Calculated properties

- WP (tungsten phosphide) (I4$_1$md, tetragonal): r2SCAN unit cell volume (8 atoms) 115.9 Å³, volume per atom 14.49 Å³
- Sn$_2$GeSiO$_8$ (C2/m, monoclinic): PET-MAD-S 1.6 (machine-learned potential) cell volume (24 atoms) 246.5 Å³, volume per atom 10.27 Å³
- Mg2ZnO3 (P4/mmm): HSE06 cell volume 340.2 Å³, number of atoms in the cell 36
- SnH5C2PO3 (Cc): r2SCAN+rVV10 conventional cell volume (Z = 4) 530.9 Å³, volume per atom 11.06 Å³
- diamond-cubic Ge (Fd-3m): LDA conventional cell volume (8 atoms) 182.2 Å³
- Zn2Gd (Fd-3m): SevenNet-0 (machine-learned potential) (remark: not the ground state) unit cell volume 468.5 Å³, number of formula units Z 8
- BaMgAu2V2O8 (P-3): PBEsol+U volume of the conventional unit cell 191.2 Å³, number of formula units Z 1, volume per atom 13.66 Å³
- intermetallic ScAl$_2$ (P6$_3$/mmc, hexagonal): PBEsol cell volume 213.1 Å³, number of atoms in the cell 12, volume per atom 17.76 Å³